DFT results

Sc2CoCuGa4 (Amm2)
functional: r2SCAN
real permittivity ε′ at 633 nm: 1.8
imaginary permittivity ε″ at 633 nm: 22

LaRhPdGa2 (I-4m2), Ge substituting for Ga, 1 in 10
functional: r2SCAN
substitution energy: -0.11 eV

Ag₂AlO₄Sc (#164)
functional: r2SCAN
rms thermal displacement of O atoms parallel to c at 298 K: 0.071 Å
square root of the mean-square displacement (MSD) of O along an axis normal to c at 298 K: 0.077 Å

Mn5Sb(PO4)6 (P1)
functional: r2SCAN+U
Nv at room temperature: 7.1e+19 cm⁻³
spacing between the uppermost valence band and the next one of like spin: 0.34 eV
splitting between the highest spin-up and highest spin-down valence states: 0.07 eV

NiRuSb₄ (#10)
functional: r2SCAN
net spin moment: 0.00 μB per atom

N₃NbSr₂ (#36)
functional: r2SCAN
Froehlich coupling parameter of the electron polaron: 1.64
electron polaron stabilization energy: 99 meV
polaron effective mass m*p (electron): 1.3 m_e
hole–LO-phonon Fröhlich coupling αh: 3.63
binding energy E_pol of a hole polaron: 228 meV
polaron mass for holes: 11 m_e

Ba₄SrTe₅ (#166), electrons
functional: HSE06 + spin-orbit coupling
thermoelectric power (TEP) at 600 K with doping of 1e+18 per cubic centimetre: -568 μV/K
thermoelectric power (TEP) at 600 K with doping of 1e+19 per cubic centimetre: -370 μV/K
thermoelectric power (TEP) at 600 K with doping of 1e+20 per cubic centimetre: -180 μV/K
thermoelectric power (TEP) at 600 K with doping of 1e+21 per cubic centimetre: -59 μV/K

RuAsSe (P21/c)
functional: r2SCAN
K/G: 1.47
longitudinal speed of sound: 5.97 km s⁻¹
S-wave velocity VS: 3.57 km s⁻¹
mean acoustic wave velocity: 3.95 km s⁻¹
θD: 451 K
minimum lattice thermal conductivity κ_min: 1.1 W m⁻¹ K⁻¹

AuCuIrMg₃Y₃ (#174)
functional: r2SCAN
reflectivity (450 nm): 55 %
reflectivity (550 nm): 59 %
reflectivity (633 nm): 61 %
reflectivity (650 nm): 61 %

B₄C₃HfTa₂W₂ (#187)
functional: PBEsol
ΔEf: -0.61 eV per atom

O₇Sr₂V₂ (#12), Cl-for-O substitution, Wyck. 2c, x/a = 0, y/b = 0, z/c = 0.5
functional: HSE06
remark: further charges may be stable
(1+/0) CTL above the VBM: 3.72 eV
(1+/0) CTL below the CBM: 1.17 eV

Y(OH)2F (P21/m)
functional: r2SCAN shifted to the HSE06 gap
photon energy hν at the 1 per micron onset of direct absorption: 6.55 eV
computed onset energy in excess of the band gap Eg: 0.06 eV
photon energy hν at the 10 per micron onset of direct absorption: 8.54 eV
direct optical absorption coefficient α at λ = 589 nm: 0.00 per μm
ideal PCE at 0.5 μm absorber thickness (direct transitions only): 0.0 %